Computed values

compound, space group, functional, net moment [μB/atom]
KNO2, "Cm, monoclinic", r2SCAN+rVV10, 0.00
Li5Fe3S6, "Cm, monoclinic", r2SCAN, 0.00